CsKInCl3 (C2/m) by r2SCAN+rVV10 -> ⟨V_Bader⟩(Cs) 38.9 Å³, ⟨V_Bader⟩(K) 22.5 Å³, ⟨V_Bader⟩(In) 32.6 Å³, ⟨V_Bader⟩(Cl) 36.1 Å³
YCu3Ga2 (P6/mmm), Zn substituting for Ga, 1 in 12 by GGA-PBEsol -> electronic density of states near the Fermi level (within about 0.4 eV) 0.475 states/eV per atom
CdI2-type titanium(IV) telluride by r2SCAN+rVV10 -> average interband dielectric loss factor ε″ over the 800–2500 nm band 22
Y₂MgSiO₆ (R-3) by r²SCAN -> lowest zone-center optical phonon frequency (negative if imaginary) 85.12 cm^-1